Computed values

Crystal, Space group, Theory, Surface energy [J/m²]
Mg8 Rh4 Sr3(110) slab, Fm-3m, r²SCAN, 0.8
ordered ScMg0.75Zn0.25(001) slab, P4/mmm, r²SCAN, 1.1